Computed values

CaPt2In3 (Pn-3m) / DFT (r2SCAN) / absorption of a small sphere in water (400 to 700 nm) 26 μm²/μm³ / absorption of a small sphere in water (700 to 1350 nm) 3.3 μm²/μm³
Cs2AgSbCl6 double perovskite (Fm-3m), electrons / HSE06 + SOC / Seebeck coefficient at 900 K (doping 1e+18 per cm³) -628 μV/K / Seebeck coefficient at 900 K (doping 1e+19 per cm³) -430 μV/K / Seebeck coefficient at 900 K (doping 1e+20 per cm³) -237 μV/K / Seebeck coefficient at 900 K (doping 1e+21 per cm³) -74 μV/K
ordered AlAs0.5Sb0.5 (R-3m), (010) slab, slab thickness = 9.5 Å / BEEF-vdW / calculated band gap 0.00 eV
C14H14Cl4O (P-1) / r2SCAN+rVV10 shifted to the HSE06 gap / refractive index at 589 nm (at 36° from b) 1.70 / refractive index at 589 nm (at 36° from a) 1.73 / refractive index at 589 nm (at 3° from c) 1.77
CaAg2Ge2 (I4/mmm) / DFT (r2SCAN) / plasma energy 5.4 eV / root mean square Fermi speed 0.92 ×10⁶ m/s / states of both spins at Fermi level 0.27 per eV per atom / electron phonon coupling lambda 0.30 / transport electron phonon coupling 0.29 / phonon energy below which half of the transport coupling lies 16 meV
LiNdGe2 (Pnma) / DFT (r2SCAN) / states at the Fermi level per eV per atom of its element (Nd 5d) 0.63 / states at the Fermi level per eV per atom of its element (Ge 4s) 0.019 / states at the Fermi level per eV per atom of its element (Ge 4p) 0.19
GaAs/Al0.875Ga0.125P0.6875Sb0.3125 on a (001) GaAs substrate / HSE06 + SOC / electron barrier from the first layer into the second 0.0317 eV / hole barrier from the first layer into the second 0.124 eV / calculated first layer's gap 1.30 eV / calculated second layer's gap 1.46 eV
Zr8ON2 (C2/m), (110) slab, half a plane of O termination above Zr / DFT (r2SCAN) / surface energy 2.02 J/m²
BaY2TiO6 (P21) / DFT (r2SCAN) / density 5.65 g/cm³ / energy above competing phases 87 meV/atom / cohesive energy 6.75 eV/atom
ruthenium, uniaxially strained by -1.5% along [11-20] / DFT-PBEsol / density of states within about 0.2 eV of the Fermi level 0.788 states/eV per atom / mean Fermi velocity 6.642 10⁵ m/s / energy relative to the unstrained cell 5.635 meV/atom / uniaxial stress, positive in tension -8.752 GPa
Y2Ti3O9 (Pnma) / hybrid DFT (HSE06) / calculated least direct gap 3.91 eV
BaPd4As2 (Cmmm) / DFT (r2SCAN) / quadrupole coupling size (As) 76.0 MHz / highest NQR line (As) 39.2 MHz
Cu2Mg(PO4)2 (P1) / r2SCAN+U / largest spin moment within a sphere 0.76 μB
BiScIrO6 (P-31c), absolute temperature 300 K / DFT (r2SCAN) / cubic forces at classical thermal displacements percent of harmonic 16 / four phonon percent of heat carrying phonons scattering 12 / tunnelling percent of conductivity 14
Sr2PdTeO6 (C2/m) / hybrid DFT (HSE06) / calculated band gap 3.21 eV
Cs6H3ClF2 (C2/m) / r2SCAN+rVV10 / volume 31.2 Å³ per atom
R-3m TlBiTe2(0001) on C2/c NdNbO4(22-1) / r2SCAN+rVV10 / work of separation 0.340 J/m² / shortest distance across 2.54 Å / interface dipole -0.482 eV
stibnite antimony trisulfide (Pnma) / G₀W₀@r2SCAN / calculated band gap by G0W0 1.92 eV [experiment: band gap = 1.72 eV (orthorhombic, 298 K, direct)]
zircon-type hafnium silicate, V(O)–N(O) pair / hybrid DFT (HSE06) (remark: the host may rearrange around N_O–v_O(+6); N_O–v_O(+6) may not be converged) / binding energy (positive if they attract) (N_O(+4) + v_O(+2) → N_O–v_O(+6)) -1.39 eV
SrMgAg2Zn2 (P-3m1) / hybrid DFT (HSE06) (remark: without LO-TO splitting) / highest zone-center phonon frequency 201 cm⁻¹
CrRu3Zn2 (P4/mmm) / DFT-PBEsol / volume 13.0 Å³ per atom
CdZn2Te3 (Imm2), (100) slab / DFT (r2SCAN) / surface energy 0.30 J/m²
V4Mn3Ir (Pmmm) / DFT (r2SCAN) / states at the Fermi level per eV per atom of its element (V 3d) 0.68 / states at the Fermi level per eV per atom of its element (Mn 3d) 0.30 / states at the Fermi level per eV per atom of its element (Ir 5d) 0.72
a-La0.64Sr0.36O1.32 / r2SCAN+rVV10 (remark: a learned potential made the glass) / density 5.47 g/cm³